Simulation summary

Compound	Symmetry	Method	Result
MgPd2Al5	Immm	r2SCAN	mean Bader effective charge Q_B of Mg 1.56 e; mean Bader effective charge Q_B of Pd -3.56 e; mean Bader effective charge Q_B of Al 1.11 e
Sc12Co6In	Im-3	r²SCAN + spin-orbit coupling	orbital magnetic moment of scandium with spins along the a axis -0.002 μ_B; orbital magnetic moment of cobalt with spins along the a axis 0.032 μ_B
ZrNiIr	P63/mmc	r2SCAN	wavelength of the reflectance dip 460 nm; reflectance at the dip minimum 47 %
Ba2Cu2Cd2O5	C2/m	HSE06	theoretical E_g^dir 1.886 eV; shear modulus (VRH average) 18.95 GPa; polycrystalline Young's modulus (Hill) 52.48 GPa; Poisson's ratio (Voigt–Reuss–Hill average) 0.385; polycrystalline longitudinal sound velocity 3.830 km s⁻¹; polycrystalline shear wave velocity 1.657 km s⁻¹